Compound  Symmetry  Functional  Unit cell volume (Z = 4) [Å³]  Volume per atom [Å³]
tetragonal Ag2BiY5  I4/mcm, no. 140  r2SCAN  879.4  27.48